- melt-quenched amorphous O-Ti (33.3 at.% Ti, balance O), ruthenium dopant on a titanium site (RuTi), averaged over sites, E_F = E_VBM, chemical potentials from hcp Ru and ω-phase Ti: r²SCAN (remark: the same calculation in HSE06 failed its lab check; a learned potential made the glass) formation energy of the defect with charge +2 5.09 eV, formation energy of the defect with charge +1 5.85 eV, formation energy of the defect with charge 0 7.40 eV, formation energy of the defect with charge -1 9.47 eV, formation energy of the defect with charge -2 12.02 eV